Computed values

| formula | space group | theory | remark | result |
|---|---|---|---|---|
| Ag₂LiCl₃ | Cmmm, no. 65 | DFT-PBEsol | doubtful: it relaxed to a cell whose proportions differ from the given one's by over 8% | conventional cell volume (24 atoms) 466.2 Å³; volume per atom 19.43 Å³ |
| wurtzite aluminium nitride | P6₃mc, no. 186 | PET-OMat-S (machine-learned potential) | - | conventional cell volume (Z = 2) 42.53 Å³; volume per atom 10.63 Å³ |
| famatinite-type Cu₃AsSe₄ | - | PET-OMAD-S (machine-learned potential) | - | conventional cell volume (16 atoms) 334.7 Å³; volume per atom 20.92 Å³ |
| SiGe | Cm, no. 8 | SevenNet-0 (machine-learned potential) | - | conventional cell volume 350.3 Å³; number of formula units Z 8 |
| BiHgSb | Cm, no. 8 | DFT-PBEsol | - | conventional cell volume 346.1 Å³; number of atoms in the cell 12 |
| MgLu2Ga | Fm-3m | r2SCAN+rVV10 | - | conventional cell volume 356.3 Å³; number of atoms in the cell 16 |
| NbZrCN | P4/mmm, no. 123 | DFT-PBE | - | conventional cell volume (4 atoms) 46.95 Å³; volume per atom 11.74 Å³ |
| Ta₆O | C2/m, no. 12 | DFT-PBEsol | - | conventional cell volume 449.8 Å³; number of atoms in the cell 28 |
| B₃AsSe₆ | P31m, no. 157 | DFT-r2SCAN | - | conventional cell volume (Z = 1) 215.9 Å³ |
| Pt3SiGe4 | Pm | DFT-r2SCAN | - | conventional cell volume (8 atoms) 142.2 Å³; volume per atom 17.78 Å³ |
| NaAlZr2O6 | P4/mmm | DFT-PBEsol | - | conventional cell volume 131.8 Å³; number of formula units Z 1 |
| BiPd₂Pr | Fm3̄m, no. 225 | DFT-PBEsol | - | conventional cell volume (Z = 4) 339.2 Å³ |
| NiCO3 | R-3c | revPBE | - | conventional cell volume (hexagonal axes) 286.5 Å³; number of atoms in the cell 30 |
| SnZrTe | P4/nmm, no. 129 | DFT-r2SCAN | - | conventional cell volume 147.4 Å³; number of atoms in the cell 6 |
| Mg2Zn3S3O2 | P1 | DFT-r2SCAN | - | conventional cell volume (Z = 1) 164.9 Å³; volume per atom 16.49 Å³ |
| Ga₂Ge₃O₉ | Cm, no. 8 | DFT-HSE06 | - | conventional cell volume 296.0 Å³; number of formula units Z 2; volume per atom 10.57 Å³ |
| Mg(IO3)2 | P3 | r2SCAN+rVV10 | - | conventional cell volume (Z = 1) 125.1 Å³ |
| double perovskite TaAlCa₂O₆ | - | BLYP | - | conventional cell volume (20 atoms) 232.2 Å³ |
| dhcp gold | - | DFT (LDA) | - | conventional cell volume 67.27 Å³; number of atoms in the cell 4; volume per atom 16.82 Å³ |
| Ag₂SiSe₃ | P2₁/c, no. 14 | DFT-r2SCAN | - | conventional cell volume 585.1 Å³; number of atoms in the cell 24 |
| RuTiSbO₆ | P312, no. 149 | DFT-r2SCAN | - | conventional cell volume (9 atoms) 95.94 Å³ |
| MnScLi₂Se₄ | P2/m, no. 10 | PET-OMat-S (machine-learned potential) | - | conventional cell volume 159.4 Å³; number of formula units Z 1 |
| YMgTlCl₆ | P312, no. 149 | B3PW91 | - | conventional cell volume 284.5 Å³; number of atoms in the cell 9 |
| Ga6AsBi5 | C222 | PET-MAD-S 1.6 (machine-learned potential) | - | conventional cell volume (Z = 2) 729.3 Å³ |
| CoPd6Cu5 | Immm | DFT-r2SCAN | - | conventional cell volume (Z = 2) 318.7 Å³ |
| Zn₂CuMgSr | Imm2, no. 44 | DFT-r2SCAN | - | conventional cell volume 209.4 Å³; number of formula units Z 2 |
| VMoGe4 | Cmme | DFT (LDA) | - | conventional cell volume (Z = 4) 341.6 Å³; volume per atom 14.23 Å³ |
| TiSc | Pbcm, no. 57 | DFT-r2SCAN | - | conventional cell volume (8 atoms) 171.8 Å³; volume per atom 21.48 Å³ |
| RhScLaSi₂ | I4̄m2, no. 119 | PET-MAD-S 1.6 (machine-learned potential) | - | conventional cell volume 196.1 Å³; number of formula units Z 2 |
| AcRbTe₂ | P6₃/mmc, no. 194 | r2SCAN+D4+SOC | - | conventional cell volume (8 atoms) 347.5 Å³; volume per atom 43.44 Å³ |
| C2N2S | Cmce | HSE06+D3 | - | conventional cell volume 808.4 Å³; number of atoms in the cell 40 |
| Al₂B₄AsP₃Sb₂ | Cm, no. 8 | DFT-PBEsol | - | conventional cell volume 406.7 Å³; number of atoms in the cell 24 |